Computed values

Within PBE, In8PAs7 [Pm] is found to have a volume of the unit cell of 467.6 Å³ and a number of formula units Z of 1.
SnAlGe2 [Pmm2] was studied in PBEsol, where its volume of the unit cell (Z = 1) equals 81.11 Å³.
TiTaN [P4/nmm] was studied in r2SCAN, where its volume of the unit cell (6 atoms) equals 75.55 Å³.
CuBa2O4 [I4/mmm] was studied in HSE06, where its volume of the unit cell (14 atoms) equals 207.2 Å³.
NiClI [R3m] was studied in LDA, where its volume of the unit cell (hexagonal axes) equals 201.2 Å³, its number of formula units Z equals 3 and its volume per atom equals 22.35 Å³.
SnHgTl2S4 [I-42m] was studied in r²SCAN+rVV10, where its volume of the unit cell (16 atoms) equals 407.5 Å³.
MgY4O4Se3 [R-3m] was studied in r2SCAN, where its volume of the unit cell (hexagonal axes) equals 641.2 Å³ and its number of atoms in the cell equals 36.
InBi3Te4 [I4/mmm] was studied in r²SCAN+rVV10, where its volume of the unit cell equals 525.3 Å³ and its number of formula units Z equals 2.
Nb2SbO7F [Cmmm] was studied in HSE06, where its volume of the unit cell (22 atoms) equals 261.2 Å³ and its volume per atom equals 11.87 Å³.
CuCd4O5 [I4/m] was studied in MACE-MPA-0 (machine-learned potential), where its volume of the unit cell (Z = 2) equals 257.4 Å³ and its volume per atom equals 12.87 Å³.
Ga2Zr [P6/mmm] was studied in rMS-RPBEl, where its volume of the unit cell equals 53.02 Å³ and its number of formula units Z equals 1.
SnSc2MgO6 [R3] was studied in r2SCAN, where its volume of the unit cell (hexagonal axes) equals 346.3 Å³ and its number of atoms in the cell equals 30.
4H-Ag [P63/mmc] was studied in PW91, where its volume of the unit cell equals 71.82 Å³, its number of atoms in the cell equals 4 and its volume per atom equals 17.95 Å³.
FeMgNaAs2 [P3m1] was studied in r2SCAN, where its volume of the unit cell (Z = 1) equals 110.3 Å³.
Al4Ga2N3As3 [Pmm2] was studied in PET-OMAD-S (machine-learned potential), where its volume of the unit cell (12 atoms) equals 188.5 Å³.
BeNiTmSi [Cmcm] was studied in PBE, where its volume of the unit cell (Z = 4) equals 239.2 Å³.
Within r2SCAN, Mg2Sc6B8F [P3m1] is found to have a volume of the unit cell of 220.0 Å³ and a number of atoms in the cell of 17.
Cr8NiCu3Se16 [R3m] was studied in r2SCAN, where its volume of the unit cell (hexagonal axes, 84 atoms) equals 1671 Å³.
Co2SiO4 [Pnma] was studied in PBE, where its volume of the unit cell equals 296.5 Å³ and its number of formula units Z equals 4.
AlGa2MgLa [I-4m2] was studied in PET-OMat-S (machine-learned potential), where its volume of the unit cell (Z = 2) equals 216.6 Å³ and its volume per atom equals 21.66 Å³.
HgBaGe2O6 [P21/c] was studied in r2SCAN, where its volume of the unit cell equals 1039 Å³ and its number of atoms in the cell equals 60.
Ag3PtNiY3 [P-62c] was studied in PBEsol, where its volume of the unit cell (16 atoms) equals 326.5 Å³.
ScInO3 [R32] was studied in PBEsol, where its volume of the unit cell (hexagonal axes) equals 366.4 Å³ and its number of formula units Z equals 6.
Within r2SCAN, Zr8C6Sb5 [P2/m] is found to have a volume of the unit cell (19 atoms) of 365.0 Å³.
Within PBEsol, Cs2AgAuS2 [P-6m2] is found to have a volume of the unit cell of 168.9 Å³ and a number of atoms in the cell of 6.
Ti3NbSb2P2 [P3m1] was studied in PET-OMat-S (machine-learned potential), where its volume of the unit cell equals 146.9 Å³ and its number of atoms in the cell equals 8.
Sc2O3 [R-3c] was studied in r2SCAN, where its volume of the unit cell (hexagonal axes, Z = 6) equals 350.1 Å³.
AlRbP2O7 [P-1] was studied in r2SCAN, where its volume of the unit cell (Z = 2) equals 281.8 Å³ and its volume per atom equals 12.81 Å³.
C16H4Cl4Bi4 [P-1] was studied in r²SCAN+D3(BJ), where its volume of the unit cell (Z = 1) equals 476.5 Å³.
B1 InAs was studied in HSE06, where its volume of the unit cell equals 182.4 Å³ and its number of atoms in the cell equals 8.
Within PET-OMat-S (machine-learned potential), Ag12Ga3Sn [P4/mmm] is found to have a volume of the unit cell of 288.6 Å³ and a number of atoms in the cell of 16.
Within HSE06, Zn3AgRh2 [P4/mmm] is found to have a volume of the unit cell of 85.41 Å³ and a number of formula units Z of 1.